First-principles data

orthorhombic MgZr3N in Pmmm, orthorhombic; PET-OMAD-S (machine-learned potential); volume of the unit cell (5 atoms) 92.32 Å³